La8AgCu2 [C2/m] | PET-OMAD-S (machine-learned potential) | cell volume (Z = 2): 614.3 Å³
ZrNiGe [#189] | r2SCAN | cell volume (9 atoms): 140.2 Å³
Cd2Zn2PSeSBr [#4] | r2SCAN | cell volume (Z = 4): 797.8 Å³ | volume per atom: 24.93 Å³
HfTa2AlC4 [#1] | PET-MAD-S 1.6 (machine-learned potential) | cell volume (Z = 1): 88.58 Å³
ordered Sn0.45Ge0.15Si0.4 [#5] | r2SCAN | cell volume (40 atoms): 1072 Å³ | volume per atom: 26.79 Å³
RbK2Mn2F7 [#139] | PBE+U | cell volume: 402.5 Å³ | number of atoms in the cell: 24 | volume per atom: 16.77 Å³
HfNb2P [#63] | r2SCAN | cell volume (Z = 4): 277.6 Å³
ordered Mg0.5Cd0.5SnO3 [#6] | AM05 | cell volume: 142.8 Å³ | number of atoms in the cell: 10
Sc2In2AlBN6 [#8] | PET-OMat-S (machine-learned potential) | cell volume: 594.2 Å³ | number of formula units Z: 4 | volume per atom: 12.38 Å³
TbMn6Pb6 [P6/mmm] | PBE | cell volume: 272.6 Å³ | number of atoms in the cell: 13
Sc9Al3O2 [P-3m1] | r2SCAN | cell volume: 255.9 Å³ | number of atoms in the cell: 14 | volume per atom: 18.28 Å³
CrB-type YGe | HSE06 | cell volume (8 atoms): 180.9 Å³ | volume per atom: 22.62 Å³
Ca2ZrSnO6 [P4/mmm] | PBE | cell volume (10 atoms): 137.1 Å³
chalcopyrite ZnSiP2 [#122] | rVV10 | cell volume (16 atoms): 312.6 Å³
ordered Pb2ZnSe0.5Te2.5 [#6] | PET-OMat-S (machine-learned potential) | cell volume (12 atoms): 413.5 Å³
skippenite (Bi2Se2Te) [R-3m] | BLYP+D3(BJ) | cell volume (hexagonal axes, Z = 3): 456.6 Å³
SrCaPBr [#123] | PBEsol | cell volume: 109.6 Å³ | number of formula units Z: 1
Ni3ZrO5 [#14] | r2SCAN+U | cell volume: 753.8 Å³ | number of formula units Z: 8
BaAg2As2 [#139] | PBEsol | cell volume: 225.4 Å³ | number of formula units Z: 2 | volume per atom: 22.54 Å³
ordered SnS1.5Se0.5 [#31] | PET-OMat-S+D3(BJ) (machine-learned potential) | cell volume: 282.5 Å³ | number of atoms in the cell: 12
La4RuCu [#65] | PBEsol | cell volume (Z = 2): 382.0 Å³
rocksalt SnTe [#225] | BEEF-vdW | cell volume: 272.7 Å³ | number of formula units Z: 4
MgZrPdAg [#216] | r2SCAN+SOC | cell volume: 289.8 Å³ | number of formula units Z: 4 | volume per atom: 18.11 Å³
LaPt5P [#123] | PBEsol | cell volume: 118.0 Å³ | number of atoms in the cell: 7
Zr6ZnBi2 [#189] | mBEEF | cell volume (9 atoms): 201.3 Å³
L10 FeNi [P4/mmm] | r2SCAN | cell volume: 22.26 Å³ | number of atoms in the cell: 2 | volume per atom: 11.13 Å³
ordered Rb0.5Na0.5MnN [#129] | r2SCAN | cell volume (12 atoms): 240.1 Å³
B1 LiCl | r2SCAN | cell volume (Z = 4): 134.0 Å³ | volume per atom: 16.75 Å³
Ga3AlPSb3 [#156] | PBEsol | cell volume: 210.6 Å³ | number of formula units Z: 1
SrYAgS3 [#63] | PET-OMat-S (machine-learned potential) | cell volume: 558.3 Å³ | number of formula units Z: 4 | volume per atom: 23.26 Å³
ZrSn3S8 [P2/m] | PET-OMat-S+D3(BJ) (machine-learned potential) | cell volume (Z = 1): 269.7 Å³
Na11Lu5C2P2 [P-3m1] | r2SCAN | cell volume (Z = 1): 586.8 Å³ | volume per atom: 29.34 Å³